Computed values

Task: estimate the MACE-MPA-0+D3(BJ) (machine-learned potential) result for NbBiK2O6 (No. 225).
Answer: unit cell volume (Z = 4) 564.5 Å³ and volume per atom 14.11 Å³

Q: What does WC give for zinc-blende CdSe (F-43m)?
A: The unit cell volume is 227.4 Å³, the number of formula units Z is 4 and the volume per atom is 28.43 Å³.

Q: What does BEEF-vdW give for V4S5Te3 (No. 156)?
A: The unit cell volume is 265.0 Å³ and the number of formula units Z is 1.

Q: What does GFN1-xTB (tight binding) give for GaAl2As3 (C222)?
A: The unit cell volume is 538.3 Å³ and the number of atoms in the cell is 24.

Q: What does DFT (r2SCAN) give for AlAu6La (No. 123)?
A: The unit cell volume (8 atoms) is 165.3 Å³.

Task: estimate the DFT-PBEsol result for MgBa2As2 (No. 36).
Answer: unit cell volume (Z = 4) 631.0 Å³

Q: What does DFT (r2SCAN) give for Pt3La2Ca (No. 123)?
A: The unit cell volume (Z = 1) is 140.2 Å³ and the volume per atom is 23.38 Å³.

Task: estimate the DFT-PBEsol result for CoUGe (No. 62).
Answer: unit cell volume 194.9 Å³ and number of formula units Z 4